{"compound": "Ba2Mg17", "space_group": "R-3m", "method": "r2SCAN", "total e–ph coupling constant": 0.36, "proportion of the total e-ph coupling strength λ carried by the three lowest-lying branches [%]": 11, "superconducting Tc [K]": 0.11, "superconducting critical temperature Tc (anisotropic calculation) [K]": 0.15, "Tc^McMillan [K]": 0.14, "superconducting transition temperature from the Allen–Dynes formula [K]": 0.14}
{"compound": "Co7Pt", "space_group": "Fm-3m", "method": "PBEsol", "minority-spin electron-phonon coupling constant λ": 1.01, "transport EPC parameter in the minority spin channel": 1.30}
{"compound": "Ca2IrAl3", "space_group": "P63/mmc", "method": "r2SCAN", "total e–ph coupling constant": 0.41, "proportion of the total e-ph coupling strength λ carried by the three lowest-lying branches [%]": 11, "superconducting Tc [K]": 0.48, "superconducting critical temperature Tc (anisotropic calculation) [K]": 0.66, "Tc^McMillan [K]": 0.55, "superconducting transition temperature from the Allen–Dynes formula [K]": 0.56}
{"compound": "GaFe4Ti", "space_group": "F-43m", "method": "PBEsol", "minority-spin electron-phonon coupling constant λ": 0.39, "transport EPC parameter in the minority spin channel": 0.38}
{"compound": "Rh7Tb4Sb6", "space_group": "Im-3m", "method": "r2SCAN", "total e–ph coupling constant": 0.46, "proportion of the total e-ph coupling strength λ carried by the three lowest-lying branches [%]": 6, "critical temperature for superconductivity with the 4f electrons treated as nonmagnetic [K]": 0.64, "anisotropic-gap critical temperature with the 4f electrons treated as non-magnetic [K]": 0.74, "McMillan estimate of Tc with the 4f electrons treated as non-magnetic [K]": 0.72, "Allen-Dynes superconducting critical temperature in the absence of 4f moments [K]": 0.73}
{"compound": "Au3Rb2", "space_group": "Immm", "method": "PBEsol + SOC", "total e–ph coupling constant": 0.24, "proportion of the total e-ph coupling strength λ carried by the three lowest-lying branches [%]": 44, "superconducting Tc [K]": 0.00, "superconducting critical temperature Tc (anisotropic calculation) [K]": 0.00, "phonon-enhanced Sommerfeld coefficient [mJ/(K² mol of formula units)]": 3.1, "sum of the spin-up and spin-down DOS at the Fermi energy [per eV per atom]": 0.21}
{"compound": "V4AuGaC2", "space_group": "P-6m2", "method": "PBEsol + SOC", "total e–ph coupling constant": 0.21, "proportion of the total e-ph coupling strength λ carried by the three lowest-lying branches [%]": 16, "superconducting Tc [K]": 0.00, "superconducting critical temperature Tc (anisotropic calculation) [K]": 0.00, "phonon-enhanced Sommerfeld coefficient [mJ/(K² mol of formula units)]": 10, "sum of the spin-up and spin-down DOS at the Fermi energy [per eV per atom]": 0.44}
{"compound": "Ag2Ca", "space_group": "Imma", "method": "r2SCAN", "total e–ph coupling constant": 0.19, "proportion of the total e-ph coupling strength λ carried by the three lowest-lying branches [%]": 39, "superconducting Tc [K]": 0.00, "superconducting critical temperature Tc (anisotropic calculation) [K]": 0.00, "phonon-enhanced Sommerfeld coefficient [mJ/(K² mol of formula units)]": 2.9, "sum of the spin-up and spin-down DOS at the Fermi energy [per eV per atom]": 0.34}